r2SCAN+U+rVV10 run on CsWH2Cl8 (space group P-1) finished: density-of-states mass of conduction electrons = 7.1 mₑ, effective density of states in the conduction band at room temperature = 4.7e+20 per cm³, energy of the next same-spin conduction band above the lowest conduction band = 0.02 eV, valence-band hole effective mass = 12 mₑ, hole DOS effective mass = 7.8 mₑ, effective valence band density of states (300 K) = 5.5e+20 per cm³
r2SCAN+rVV10 run on Cs2KAsBr6 (space group #225) finished: density-of-states mass of conduction electrons = 1.4 mₑ, effective density of states in the conduction band at room temperature = 4e+19 per cm³, ΔE to next CB = 0.55 eV, valence-band hole effective mass = 3.1 mₑ, hole DOS effective mass = 9.6 mₑ, effective valence band density of states (300 K) = 7.4e+20 per cm³
r2SCAN+rVV10 run on TlMgScCl6 (space group P-31c) finished: density-of-states mass of conduction electrons = 7.8 mₑ, effective density of states in the conduction band at room temperature = 5.5e+20 per cm³, ΔE to next CB = 0.00 eV, valence-band hole effective mass = 0.86 mₑ, hole DOS effective mass = 0.85 mₑ, effective valence band density of states (300 K) = 2e+19 per cm³
r2SCAN+U run on Ra3Fe2O6 (space group I4/mmm) finished: density-of-states mass of conduction electrons = 1.2 mₑ, effective density of states in the conduction band at room temperature = 3.2e+19 per cm³, energy of the next same-spin conduction band above the lowest conduction band = 0.61 eV, valence-band hole effective mass = 1.7 mₑ, hole DOS effective mass = 8.9 mₑ, effective valence band density of states (300 K) = 6.6e+20 per cm³
r2SCAN run on YMg2Cr3S8 (space group R-3m) finished: density-of-states mass of conduction electrons = 3.7 mₑ, effective density of states in the conduction band at room temperature = 1.8e+20 per cm³, energy of the next same-spin conduction band above the lowest conduction band = 0.06 eV, valence-band hole effective mass = 3.8 mₑ, hole DOS effective mass = 9.2 mₑ, effective valence band density of states (300 K) = 7e+20 per cm³
r2SCAN+rVV10 run on Cs2NiCrSe4 (space group #15) finished: density-of-states mass of conduction electrons = 5.2 mₑ, effective density of states in the conduction band at room temperature = 3e+20 per cm³, energy of the next same-spin conduction band above the lowest conduction band = 0.00 eV, valence-band hole effective mass = 5.1 mₑ, hole DOS effective mass = 5.1 mₑ, effective valence band density of states (300 K) = 2.9e+20 per cm³
r2SCAN+rVV10 run on K3AtBr2 (space group #164) finished: density-of-states mass of conduction electrons = 0.34 mₑ, effective density of states in the conduction band at room temperature = 5e+18 per cm³, ΔE to next CB = 1.35 eV, valence-band hole effective mass = 2.2 mₑ, hole DOS effective mass = 4.7 mₑ, effective valence band density of states (300 K) = 2.5e+20 per cm³
r2SCAN run on Li3Sr2TaN4 (space group #58) finished: density-of-states mass of conduction electrons = 1.3 mₑ, effective density of states in the conduction band at room temperature = 3.9e+19 per cm³, ΔE to next CB = 0.00 eV, valence-band hole effective mass = 1.8 mₑ, hole DOS effective mass = 3.5 mₑ, effective valence band density of states (300 K) = 1.7e+20 per cm³
r2SCAN+rVV10 run on CePtBi (space group F-43m) finished: density-of-states mass of conduction electrons = 0.17 mₑ, effective density of states in the conduction band at room temperature = 1.8e+18 per cm³, energy of the next same-spin conduction band above the lowest conduction band = 0.28 eV, valence-band hole effective mass = 4.6 mₑ, hole DOS effective mass = 6.4 mₑ, effective valence band density of states (300 K) = 4.1e+20 per cm³
r2SCAN+rVV10 run on BaCaTe4 (space group #125) finished: density-of-states mass of conduction electrons = 2.2 mₑ, effective density of states in the conduction band at room temperature = 8.4e+19 per cm³, ΔE to next CB = 0.11 eV, valence-band hole effective mass = 0.38 mₑ, hole DOS effective mass = 0.49 mₑ, effective valence band density of states (300 K) = 8.5e+18 per cm³
r2SCAN+rVV10 run on LaHBrF (space group #166) finished: density-of-states mass of conduction electrons = 7.2 mₑ, effective density of states in the conduction band at room temperature = 4.8e+20 per cm³, ΔE to next CB = 0.17 eV, valence-band hole effective mass = 2.0 mₑ, hole DOS effective mass = 2.5 mₑ, effective valence band density of states (300 K) = 9.8e+19 per cm³
r2SCAN+rVV10 run on C7H5Cl2N3 (space group P-1) finished: density-of-states mass of conduction electrons = 8.6 mₑ, effective density of states in the conduction band at room temperature = 6.3e+20 per cm³, ΔE to next CB = 0.01 eV, valence-band hole effective mass = 4.4 mₑ, hole DOS effective mass = 4.9 mₑ, effective valence band density of states (300 K) = 2.8e+20 per cm³